Crystal, Space group, Case, Functional, Result
HgCu2SiSe2S2, C2, "(100) surface plane, terminated by a half layer of Cu over Se", DFT-r2SCAN, outer atoms move out from slab middle (Cu) -1.11 Å
chalcopyrite CdSiAs2, -, -, DFT-r2SCAN, bulk over shear modulus 1.97; longitudinal sound speed 4.77 km/s; transverse sound speed 2.63 km/s; mean sound speed 2.93 km/s; Debye temperature 302 K; minimum lattice thermal conductivity 0.67 W/(m K)
Cmcm MgTi2O5(110) on P2/c InNbO4(010), -, -, r²SCAN+rVV10 with HSE06 band edges, valence offset (film less substrate) 0.28 eV; conduction offset (film less substrate) -0.14 eV
TiO5Se, Pnma, -, DFT-r2SCAN, hole mass (along b) 0.73 m_e; hole mass (along c) 12 m_e; hole mass (along a) 22 m_e
Ni5Si3, Pbam, -, a learned potential, "height above the crystal of the lowest other structure that a search finds, as a learned potential, and not DFT, relaxes both -18 meV per atom"
Lu5As2O10Cl, C2/m, -, DFT-r2SCAN, energy of formation -3.09 eV per atom
PtTl2Cl5Br, I4mm, "(100) surface plane, film 13.8 angstroms in thickness", HISS, calculated smallest direct gap 3.437 eV
WCuO4, P-1, -, DFT-r2SCAN, elastic constant (C24) 19.6 GPa; elastic constant (C25) 2.1 GPa; elastic constant (C26) 55.5 GPa; elastic constant (C34) 25.2 GPa; elastic constant (C35) 8.6 GPa; elastic constant (C36) 10.2 GPa
NbTiAlO6, P42nm, -, DFT-r2SCAN, calculated band gap 2.36 eV
monoclinic NbTe2(10-1)/orthorhombic Y3TaO7(010), -, -, r²SCAN+rVV10, shortest distance across 1.93 Å; interface dipole 1.40 eV
ordered Ba0.75Ca0.25Te, Cmmm, -, PET-MAD-S 1.6+D3(BJ) (machine-learned potential), bulk modulus 34 GPa
L21 GaFeCo2, -, -, DFT-r2SCAN, mean linear thermal expansion (1000 K) 12.3 ppm/K; mean linear thermal expansion (1300 K) 12.7 ppm/K
Rb2KSn2Cl7, C2/m, -, DFT-HSE06, calculated band gap 3.44 eV
BaNa2OTe, P4/mmm, -, DFT-HSE06, calculated least direct gap 2.51 eV; calculated band gap with spin-orbit coupling 2.42 eV; calculated least direct gap with spin-orbit coupling 2.42 eV
ordered In0.25Al0.75BO3, R32, evaluated at temperature T = 300 K, DFT-r2SCAN, lattice thermal conductivity 10 W/(m K); isotopically pure lattice thermal conductivity 10 W/(m K); lattice thermal conductivity in 100 nm grains 6.8 W/(m K); lattice thermal diffusivity 3.7 mm²/s; isochoric heat capacity 2.74 MJ/(m³ K); heat capacity weighted anharmonic linewidth percent of frequency 1.1
Ga12ZnAs2Se13, Cm, -, DFT-r2SCAN, bulk modulus 30 GPa